Calculated properties

r²SCAN+U predicts that Cu<sub>3</sub>SiO<sub>4</sub> [Cccm, no. 66] has a total magnetic moment of 0.00 μB/formula unit. r2SCAN gives A-site-ordered perovskite LaCu<sub>3</sub>Ru<sub>4</sub>O<sub>12</sub> a magnetic moment of 4.0 μB per formula unit. PBEsol gives CdMnTe<sub>2</sub> [P4/mmm, no. 123] (remark: not the ground state) a net moment per formula unit of 4.75 μB. r²SCAN+U predicts that Sr<sub>2</sub>MnZrO<sub>6</sub> [Fm-3m, no. 225] has a total spin moment of 0.00 μB/formula unit. r²SCAN+rVV10 predicts that ZnAl<sub>2</sub>GeSb<sub>4</sub> [I-4, no. 82] has a magnetic moment of 0.00 μB per formula unit. PBE predicts that Ba2Ir [Cmcm] has a net moment per formula unit of 0.00 μB. PBE predicts that beta-RbCrCl<sub>3</sub> has a magnetic moment per formula unit of 0.00 μB. r2SCAN predicts that Sr2MnO2Cl2 [I4/mmm] has a total spin moment per formula unit of 0.00 μB. r2SCAN predicts that Li<sub>17</sub>In<sub>21</sub>O<sub>40</sub> [P1, no. 1] has a magnetic moment of 0.00 μB/formula unit. PBEsol gives BaMn4O7 [P63/m] (remark: not the ground state) a magnetic moment per formula unit of 15.38 μB. r2SCAN gives AgIrTe<sub>2</sub> [Fd-3m, no. 227] a magnetic moment of 0.00 μB per formula unit. PBEsol predicts that Mn<sub>2</sub>FeB<sub>2</sub> [Cmmm, no. 65] has a net magnetisation per formula unit of 5.05 μB. r²SCAN+U gives Ag<sub>2</sub>FeF<sub>6</sub> [P2<sub>1</sub>, no. 4] a magnetic moment of 4.00 μB/formula unit. r²SCAN+U gives Ba<sub>2</sub>Ti<sub>2</sub>O<sub>5</sub> [P4/mmm, no. 123] a total magnetic moment of 0.00 μB per formula unit. r²SCAN+U+rVV10 predicts that Tl<sub>2</sub>GaCrCl<sub>6</sub> [P-1, no. 2] has a net moment of 0.00 μB/formula unit. PBE0 predicts that BaWO<sub>4</sub> [P4/nbm, no. 125] has a net magnetisation per formula unit of 0.00 μB.